formula & space group & case & functional & result \\
\hline
Zn4SSeTe2 & P3m1 & - & PBEsol & lowest optical phonon at the zone centre (negative if imaginary) 34.62 cm⁻¹; mean lattice thermal conductivity at 300 K 7.626 W/(m K); lattice thermal conductivity across the c axis at 300 K 8.202 W/(m K); lattice thermal conductivity along the c axis at 300 K 6.473 W/(m K); mean lattice thermal conductivity at 300 K with a single isotope of each element 7.862 W/(m K) \\
Zn2Si2PSb2As & P1, #1 & ordered, space group P1, 50% unlike pairs & HSE06 & energy relative to the C2 order -2.459 meV/atom \\
vanadium ferrite & C2/m, #12 & - & r2SCAN+U shifted to the HSE06 gap & theoretical onset above band gap 0.89 eV; onset of direct absorption at 10 per μm 2.48 eV; direct absorption at 589 nm 0.00 per μm; efficiency of an ideal solar cell 0.5 μm thick by direct absorption 8.6 % \\
ZnMnCr4S8 & F-43m, #216 & - & r2SCAN & mean electron effective mass 0.37 m_e \\
Nb3SeI4Cl3 & P3m1 & - & r2SCAN+rVV10 shifted to the HSE06 gap & theoretical onset above band gap 0.03 eV; onset of direct absorption at 10 per μm 1.75 eV; direct absorption at 589 nm 3.9 per μm; efficiency of an ideal solar cell 0.5 μm thick by direct absorption 29.6 % \\
CuHg2TeO6 & C2/m, #12 & - & r2SCAN+U & electrons per atom (filled shells, Cu 3d) 9.2; band centre from the valence band top (filled shells, Cu 3d) -3.62 eV; electrons per atom (filled shells, Hg 5d) 9.9; band centre from the valence band top (filled shells, Hg 5d) -4.98 eV; electrons per atom (filled shells, Te 5s) 0.7; band centre from the valence band top (filled shells, Te 5s) -10.05 eV \\
Li3Tl2RhO6 & C2/m, #12 & - & HSE06 & theoretical least direct gap 2.02 eV; theoretical band gap with spin-orbit coupling 1.72 eV; theoretical least direct gap with spin-orbit coupling 2.02 eV \\
Rb2CuRhBr6 & P-3m1, #164 & - & r2SCAN+rVV10 shifted to the HSE06 gap & refractive index at 589 nm (across c) 2.07; refractive index at 589 nm (along c) 2.78 \\
(0 0 1) FeCr2Te4 surface & C2/m, #12 & top layer half a plane of Cr, then Te & r2SCAN & mean surface energy 0.69 J/m²; mean tensile surface stress averaged over directions 0.4 N/m \\
Rb2NiCl6 & Fm-3m, #225 & - & r2SCAN+U+rVV10 & gap slope with pressure -80.6 meV/GPa; theoretical gap slope with log volume 1.59 eV; theoretical least direct gap slope with log volume 1.51 eV; hydrostatic bulk modulus 19.7 GPa \\
K5IrO6 & C2/m, #12 & - & r2SCAN & electron mass (at 4° from c) 16 m_e; electron mass (along b) 32 m_e \\
Gd2Zn6Ge3 & P-62m, #189 & - & r2SCAN & unscreened plasma energy of free electrons 1.90 eV; least unscreened plasma energy over polarisations 1.76 eV; lowest plasmon 14.33 eV; sunlight absorbed by an opaque piece 43 %; daylight through a 10 nm film 11 %; width of hyperbolic range 0.00 eV \\